Task: estimate the rev-vdW-DF2 result for rhombohedral MgTl₂O₂ [R3̄m, rhombohedral].
Answer: unit cell volume (hexagonal axes, 15 atoms) 255.3 Å³

Q: What does vdW-DF2 give for orthorhombic ScPtZn [Cmcm, orthorhombic]?
A: The unit cell volume (12 atoms) is 223.7 Å³.

Task: estimate the MACE-MPA-0 (machine-learned potential) result for tetragonal SiGe [I4̄m2, tetragonal].
Answer: unit cell volume 260.5 Å³ and number of formula units Z 6

Q: What does r²SCAN+rVV10 give for rhombohedral Zn₂SnSb₂Te [R3m, rhombohedral]?
A: The unit cell volume (hexagonal axes, 18 atoms) is 542.7 Å³.

Q: What does DFT-PBEsol give for monoclinic Au₂SO₃ [P2₁/c, monoclinic]?
A: The unit cell volume is 396.5 Å³, the number of formula units Z is 4 and the volume per atom is 16.52 Å³.

Task: estimate the r²SCAN+SOC result for monoclinic ordered Cs₀.₂₅Rb₀.₇₅Br₂ [Cm, monoclinic].
Answer: unit cell volume (24 atoms) 1027 Å³

Task: estimate the DFT-PBE result for rutile MnF₂ [P4₂/mnm, tetragonal].
Answer: unit cell volume 80.87 Å³ and number of formula units Z 2

Q: What does PET-OMAD-S+D3(BJ) (machine-learned potential) give for triclinic MgGaAlSe₃Te [P1, triclinic]?
A: The unit cell volume is 176.8 Å³ and the number of formula units Z is 1.

Task: estimate the DFT-r2SCAN result for tetragonal CsCuBr₃ [I4/mmm, tetragonal].
Answer: unit cell volume (20 atoms) 618.1 Å³

Q: What does DFT-r2SCAN give for orthorhombic Ca₃AlAs₃ [Pnma, orthorhombic]?
A: The unit cell volume (Z = 4) is 688.2 Å³.

Task: estimate the DFT-PBEsol result for orthorhombic CdZnHg₂STe₃ [Amm2, orthorhombic].
Answer: unit cell volume 484.0 Å³ and number of atoms in the cell 16

Task: estimate the DFT (LDA) result for Ru3Zn [I4/mmm].
Answer: unit cell volume (Z = 2) 104.9 Å³ and volume per atom 13.11 Å³

Q: What does DFT-PBE give for rhombohedral Hf₂ZrTi₂N₅ [R3̄m, rhombohedral]?
A: The unit cell volume (hexagonal axes) is 329.2 Å³ and the number of atoms in the cell is 30.

Q: What does DFT-r2SCAN give for monoclinic RbTlTi₂O₅ [C2/m, monoclinic]?
A: The unit cell volume (Z = 4) is 590.8 Å³.

Q: What does DFT-PBE give for hexagonal Na₂BaSnO₄ [P6̄m2, hexagonal]?
A: The unit cell volume is 144.6 Å³, the number of atoms in the cell is 8 and the volume per atom is 18.07 Å³.

Q: What does DFT-PBEsol give for Mn4Ir2Co4NiPdGa4 [I-42m]?
A: The unit cell volume (Z = 2) is 394.1 Å³.